DFT results

Formula	Space group	Method	Result
Al5Ag7Sr	Imm2	r2SCAN	ħω_p (intraband, unscreened) 4.27 eV; lowest principal unscreened plasma frequency 3.67 eV; first (lowest) plasmon energy 8.78 eV; plasmonic quality factor −ε1/ε2 at 633 nm 0.63; absorptance averaged over the solar spectrum in the opaque limit 29 %; fraction of daylight transmitted by a 10-nm-thick film 21 %
Y2Cu4AuGa3	P-4m2	r2SCAN	main component Vzz of the EFG tensor at Y 2.61 ×10²¹ V/m²; Y quadrupolar asymmetry parameter ηQ 0.30